[r2SCAN + spin-orbit coupling] Nb2CoPt [P4/mmm, No. 123]: orbital moments (spins along a, Co) = 0.052 μB
[r²SCAN] PbBrF [P4/nmm]: calculated least direct gap = 2.97 eV, calculated band gap with spin-orbit coupling = 2.64 eV
[r2SCAN+rVV10] Cs4PtP2 [R-3m]: hole mass (in the ab plane) = 4.7 m_e, hole mass (along c) = 2.8 m_e
[r2SCAN+rVV10] Y3MgIn3Te8 [R-3m, No. 166]: reflectance (450 nm) = 38 %, reflectance (550 nm) = 34 %, reflectance (633 nm) = 32 %, reflectance (650 nm) = 31 %
[r2SCAN+rVV10] InSiTe [R-3m, No. 166]: distance to the next valence band = 0.42 eV
[PBEsol] Sr2IrPtSn4 [Amm2, No. 38]: bulk modulus = 66 GPa
[r2SCAN+rVV10] Tl3SbSe3 [P213, No. 198]: calculated least direct gap = 1.43 eV, calculated band gap with spin-orbit coupling = 1.12 eV
[PET-MAD-S 1.6 (machine-learned potential)] TaNb5Mo4Rh2 [I4/mmm]: shear modulus (Hill average) = 76.43 GPa, Young's modulus (Hill average) = 201.1 GPa, highest zone-centre vibration of the computed cell = 251.2 cm⁻¹, energy of mixing from Ta3Mo2Rh and Nb3Mo2Rh in the P4/mmm structure = -6.621 meV/atom, Poisson's ratio (Hill average) = 0.316, longitudinal speed of sound in a polycrystal = 5.233 km/s
[HSE06] Ta4SiTe4 [Pbam, No. 55]: calculated band gap = 0.0 eV
[r²SCAN] ScAgHfSe4 [Imma, No. 74]: volume = 25 Å³/atom
[HSE06] RbKAs2O6 [C2/c, No. 15]: calculated band gap = 5.3 eV
[HSE06] Sc2Ga4O9 [C2/m, No. 12]: calculated band gap = 4.6 eV